Task: estimate the r2SCAN+rVV10 result for As2SeS2 in P2_1/c (remark: without LO-TO splitting).
Answer: highest zone-center phonon frequency 372 cm⁻¹